First-principles data

IrAs2 in Fdd2 by r2SCAN => cell volume V (48 atoms) 850.6 Å³
HfPbO3 in P4mm by MS2 => cell volume 69.87 Å³, number of atoms in the cell 5
CdLiNaO2 in P3m1 by PBEsol => cell volume 61.78 Å³, number of atoms in the cell 5, volume per atom 12.36 Å³
Cu2ZnSnS4 in I-42m by HSE06 => unit-cell volume 321.7 Å³, number of formula units Z 2
ZrHfB2 in P4/mmm by PBEsol => unit-cell volume 56.13 Å³, number of formula units Z 1
Ag2GeF6 in P21/c by r2SCAN => unit cell volume (18 atoms) 256.1 Å³, volume per atom 14.23 Å³
ZnSe2C2N2 in P4_12_12 by r2SCAN => volume of the unit cell (Z = 4) 669.8 Å³
Hg5Mg2S7 in R3m by HSE06 => cell volume (hexagonal axes, 42 atoms) 1050 Å³, volume per atom 25.00 Å³